Simulation summary

With r²SCAN, we obtain for SrMn3P2 (C2/m) a density of states at the Fermi level of 0.32 per eV per atom.
With r2SCAN+rVV10, we obtain for MgMoO4 (C2/c) an in-plane electron mass of 2.5 m_0, a m*_DOS (electrons) of 2.7 m_0, an effective conduction band density of states (300 K) of 1.1e+20 cm^-3, an E_CB2 − E_CB1 of 0.36 eV, a valence-band hole effective mass of 1.6 m_0 and an in-plane hole mass of 1.1 m_0.
Calculations on Bi4In2S9 (P-3c1) (T = 300 K) with r2SCAN+rVV10 yield an a-axis phonon thermal conductivity κph of 1.2 W/(m·K), a κph ∥ b of 1.2 W/(m·K) and a phonon thermal conductivity parallel to c of 1.4 W/(m·K).
With r2SCAN+U shifted to the HSE06 gap, we obtain for K3CeAc2O6 (C2/m) a calculated absorption threshold measured from the band-gap energy of 0.73 eV, a threshold energy for direct absorption of 10 per micrometer of 5.92 eV, an α_direct at λ = 589 nm of 0.00 per μm and an ideal solar cell efficiency for a 0.5 μm thick absorber with direct absorption only of 3.9 %.
Calculations on Na3BiO4 (P2/c) (T = 300 K) with r²SCAN yield a phonon frequency below which 50% of the heat is carried of 52 cm-1 and a phonon frequency below which 90% of the heat is carried of 260 cm-1.
Calculations on a Te(As) center in AgAl3As2Te2 (P-4m2) (defect formation energy minimized over growth conditions) with r2SCAN+rVV10 with HSE06 band edges yield a defect formation enthalpy with the Fermi energy at midgap of 0.69 eV.
Calculations on ZrTiN(001) (C2/m) (film thickness 14.8 Å) with r2SCAN+SOC (remark: doubtful: it includes the strain energy of another functional's geometry) yield an E_surf of 1.8 J/m^2.
With r2SCAN with HSE06 band edges, we obtain for P on Si's site in two-layer pseudowollastonite (CaSiO3) (C2/c) (site 4e at 0 0.84 0.25, in the growth that favours it most) a defect formation enthalpy with the Fermi energy at midgap of 0.09 eV.
Calculations on Ga4AlBN6 (R3) (at 4 GPa) with PET-OMAD-S (machine-learned potential) (remark: without LO-TO splitting) yield a highest Γ-point phonon frequency of 801 cm-1.
Calculations on Ag2AlGaS4 (P3m1) (m/n superlattice, m = 3, n = 3) with GGA-PBEsol yield a mean atomic volume of 18 Å³ per atom.
Calculations on Nb5Ru6Zn (Cmmm) with r²SCAN yield an average Nb Bader charge of 1.18 e, an average Ru Bader charge of -1.02 e and an average Zn Bader charge of 0.23 e.
With GGA-PBEsol, we obtain for vanadium monoselenide (VSe) (P63/mmc) (+0.8% uniaxial deformation along [1-100]) (remark: not the ground state) an average DOS within approximately ±0.2 eV of the Fermi level of 0.954 states/eV per atom, a mean magnitude of the group velocity on the Fermi surface of 2.234 10⁵ m/s, a degree of spin polarisation around EF of 44.53 %, a maximum atom-resolved spin moment of 1.733 Bohr magnetons, an E_strain of 0.130 meV per atom and an applied uniaxial stress (σ > 0 for tension) of 0.527 GPa.
Calculations on Mg6Pt5Zn (P2/m) with r²SCAN yield a formation energy per atom of -0.8 eV/atom.
Calculations on Sc2PtGe (Fm-3m) with r²SCAN yield a calculated density of 8.08 g/cm^3, an E_hull (compound itself excluded from the hull) of 164 meV per atom and an electronic DOS g(EF) of 0.47 per eV per atom.
With r2SCAN+rVV10, we obtain for 4H-CdBr2(0001) [4H polytype] covered by fcc Pt(110) a closest atomic contact across the interface of 2.66 angstrom and a dipole-induced potential shift at the interface of 0.993 eV.
Calculations on Mo2GeSi (P-6m2) with r²SCAN yield a calculated density of 7.94 g/cm^3, an E_hull (compound itself excluded from the hull) of 157 meV per atom, a crystal binding energy relative to isolated atoms of 5.09 eV/atom and an electronic DOS g(EF) of 0.38 per eV per atom.